First-principles data

| Compound | Symmetry | System | Functional | Remark | Result |
|---|---|---|---|---|---|
| NaPuW2O8 | I-4 | - | r²SCAN shifted to the HSE06 gap | - | refractive index at long wavelengths 1.99; electronic permittivity 3.97; refractive index at 589 nm 2.04; birefringence at long wavelengths 0.044; birefringence at 589 nm 0.048; Abbe number 29 |
| FeSrGe | P4/nmm, #129 | - | SevenNet-0 (machine-learned potential) | not the ground state | lowest optical phonon at the zone centre (negative if imaginary) 62.16 cm⁻¹ |
| CsCl-type TmTl(100) on an orthorhombic PdP₂O₆(210) substrate | - | - | r²SCAN+rVV10 | this method failed a lab check: work of separation | work of separation 4.83 J/m² |
| Li4Sm3Ge4 | Immm | - | r²SCAN | - | plasma frequency 2.78 eV; rms Fermi velocity 5.16 ×10⁵ m/s; resistivity times mean free path 34.5 ×10⁻¹⁶ Ω m²; lowest plasma frequency 2.22 eV; highest plasma frequency 3.45 eV; resistivity times mean free path along best axis 22.4 ×10⁻¹⁶ Ω m² |
| tetragonal dysprosium orthoniobate | - | Mg substituting for Dy (Mg_Dy) | DD-RSH-CAM | 4f levels left out | transition level above valence band (+2/+1) 1.62 eV; transition level below conduction band (+2/+1) 5.00 eV; transition level above valence band (+1/-1) 1.94 eV; transition level below conduction band (+1/-1) 4.68 eV |
| CuRb₃Cs₂Sb₂ | R3̄m, #166 | - | r²SCAN+rVV10 | - | electron mass (in the ab plane) 0.26 m_e; electron mass (along c) 0.20 m_e |
| 4H-carborundum | - | complex of B substituting for Si and H at an interstitial site (B_Si–Hᵢ) | HSE | at or just beyond a band edge in HSE06 | transition level above valence band (-1/-2) 3.19 eV; transition level below conduction band (-1/-2) -0.05 eV |
| Sc2Pt5Al | Pbam | - | r²SCAN | - | mean Bader charge (Sc) 1.71 e; mean Bader charge (Pt) -1.10 e; mean Bader charge (Al) 2.07 e |